DFT results

r2SCAN+U run on NiMnTiO4 (P4322) finished: largest site-resolved magnetic moment = 4.01 μ_B, saturation magnetization = 0.45 T, magnetic energy difference ΔE = E_other − EFM (lowest-energy other order) = -35 meV per magnetic atom
r2SCAN+rVV10 run on CoNi2P (Pnma) finished: largest site-resolved magnetic moment = 1.51 μ_B, saturation magnetization = 0.46 T, magnitude of the spin polarisation of the Fermi-level density of states = 1 %, magnetic energy difference ΔE = E_other − EFM (lowest-energy other order) = 7 meV per magnetic atom